Calculated properties

We ran r2SCAN+rVV10 on K2NaLiNb4O8 [P3m1] and found that its total magnetic moment is 0.00 μB/formula unit. When TiMoVO6 [P-31c] is calculated with GGA-PBEsol (remark: another spin order may be lower), the total magnetic moment is 2.85 μB/formula unit.